First-principles data

When monoclinic InGa2MoO6 in C2/c is calculated with r2SCAN+U, the Curie-Weiss temperature θ_CW is -20 K.
We ran DFT-r2SCAN on orthorhombic NaGdTi2O6 in Pmn21 and found that its Curie-Weiss temperature θ_CW is 0.72 K.
When tetragonal CsCoF4 in I4/mcm is calculated with r2SCAN+U, the Curie-Weiss temperature θ_CW is -355 K.
We ran DFT-r2SCAN on Y3Mg4Ag in P4/mmm and found that its Curie-Weiss temperature θ_CW is 61 K.
We ran DFT-r2SCAN on tetragonal KNaGdNbO5 in P4/nmm and found that its Curie-Weiss temperature θ_CW is -0.22 K.
When trigonal AgMnScCl6 in P-31c is calculated with r2SCAN+U, the Curie-Weiss temperature θ_CW is -3.5 K.
When trigonal GdCu2InO4 in P-3m1 is calculated with DFT-r2SCAN, the Curie-Weiss temperature θ_CW is -34 K.
We ran r2SCAN+U on monoclinic RaVF6 in C2/m and found that its Curie-Weiss temperature θ_CW is 0.58 K.
We ran DFT-r2SCAN on RbTcO3 in P-1 (remark: With all its spins parallel, the crystal lies 35 meV per spin above this order in r2SCAN, which is far less than in the model. So its spins don't follow the model, and none of these values can be relied on) and found that its Curie-Weiss temperature θ_CW is -487 K.
When orthorhombic MgCoSnO4 in Imma is calculated with r2SCAN+U, the Curie-Weiss temperature θ_CW is -21 K.
When rhombohedral CH2CoO3 in R-3 is calculated with r2SCAN+U+rVV10, the Curie-Weiss temperature θ_CW is -54 K.
We ran r2SCAN+rVV10 on triclinic C14H28Cu2O20 in P-1 and found that its Curie-Weiss temperature θ_CW is -2.2 K.
We ran r2SCAN+rVV10 on C8H10MnN4O6 in P21/c and found that its Curie-Weiss temperature θ_CW is -1.4 K.
We ran r2SCAN+rVV10 on triclinic C22H28CuN2O10 in P-1 and found that its Curie-Weiss temperature θ_CW is -0.91 K.
When trigonal CaCo2F6 in P-31m is calculated with r2SCAN+U, the Curie-Weiss temperature θ_CW is 23 K.
When monoclinic Ag2BiZnF8 in P2/m is calculated with DFT-r2SCAN, the Curie-Weiss temperature θ_CW is 221 K.
When monoclinic tricobalt tetraselenide is calculated with DFT-r2SCAN, the Curie-Weiss temperature θ_CW is -287 K.
When cubic BaLaCrTiO6 in F-43m is calculated with r2SCAN+U, the Curie-Weiss temperature θ_CW is -128 K.
When monoclinic Na3In2CrO6 in C2/m is calculated with r2SCAN+U, the Curie-Weiss temperature θ_CW is -20 K.
We ran r2SCAN+U on monoclinic Fe2O(PO4) in C2/c and found that its Curie-Weiss temperature θ_CW is 125 K.
We ran r2SCAN+U on monoclinic KCd2MoF8 in P2/m and found that its Curie-Weiss temperature θ_CW is 0.66 K.
When triclinic LiFeV(P2O7)2 in P1 is calculated with r2SCAN+U, the Curie-Weiss temperature θ_CW is -2.4 K.
We ran r2SCAN+U on triclinic Li5Cr3(PO4)4 in P1 and found that its Curie-Weiss temperature θ_CW is -65 K.
When rhombohedral Y4MgIn2 in R-3m is calculated with DFT-r2SCAN, the Curie-Weiss temperature θ_CW is 187 K.